When a chemically disordered alloy of Ta<sub>1.25</sub>Nb<sub>3.75</sub>Si<sub>3</sub> (I4/mcm) is calculated with r2SCAN, the energy of formation is -0.7 eV/atom.
We ran PBEsol on Mg<sub>2</sub>RhSi (P6<sub>3</sub>/mmc) and found that its energy of formation is -0.6 eV/atom.
We ran PBEsol+D3(BJ) on HgLi<sub>2</sub>S<sub>3</sub>SeSi (Cm) (Cm-type order, 50% pairs of dissimilar atoms) (remark: doubtful: it includes the strain energy of another functional's geometry) and found that its energy of formation is -0.9 eV/atom.
When CuInO<sub>3</sub>SSr<sub>2</sub> (P4/nmm) is calculated with r2SCAN, the energy of formation is -2.1 eV/atom.
When CdMgS<sub>2</sub>Te<sub>2</sub>Zn<sub>2</sub> (P2) is calculated with r2SCAN, the energy of formation is -0.8 eV/atom.
Experiment gives CdAs2 (I4122) a formation enthalpy of -18 kJ/mol. When CdAs2 (I4122) is calculated with PET-MAD-S 1.6+D3(BJ) (machine-learned potential), the energy of formation is -0.1 eV/atom.
We ran SCAN on Cl<sub>2</sub>Cs<sub>2</sub>K<sub>2</sub>O (I4/mmm) and found that its energy of formation is -1.8 eV/atom.
Experiment gives Ag2CdS4Sn (phase not stated) a formation enthalpy of -383.3 kJ/mol (298 K). When Ag<sub>2</sub>CdS<sub>4</sub>Sn (I-4) is calculated with RPA@r²SCAN, the energy of formation is -0.5 eV/atom.
When F<sub>5</sub>GaK<sub>2</sub> (P4/mmm) is calculated with PBEsol+D3(BJ), the energy of formation is -2.8 eV/atom.
We ran LDA on Al<sub>2</sub>Mg<sub>2</sub>Si (P2/m) (remark: doubtful: it includes the strain energy of another functional's geometry) and found that its energy of formation is 0.1 eV/atom.
When Pb6ZnSTe6 (R3m) is calculated with WC (remark: doubtful: it includes the strain energy of another functional's geometry), the energy of formation is -0.4 eV/atom.
When Mo<sub>2</sub>S<sub>2</sub>Se<sub>4</sub>W (P3m1) is calculated with r²SCAN+rVV10, the energy of formation is -0.8 eV/atom.